Calculated properties

| compound | symmetry | theory | result |
|---|---|---|---|
| Cr₅Ir₆Al | No. 71 | r2SCAN meta-GGA | electric field gradient (EFG) Vzz at aluminum nuclei 0.86 ×10²¹ V/m²; asymmetry parameter η of the Al EFG tensor 0.15; magnitude of the Al quadrupole coupling constant 3.04 MHz; highest zero-field quadrupole resonance frequency of the Al nuclei 0.909 MHz |
| Rh₄SiP | No. 166 | r2SCAN meta-GGA | electric field gradient (EFG) Vzz at silicon nuclei 0.28 ×10²¹ V/m²; asymmetry parameter η of the Si EFG tensor 0.00; electric field gradient (EFG) Vzz at phosphorus nuclei -0.89 ×10²¹ V/m²; asymmetry parameter η of the P EFG tensor 0.00 |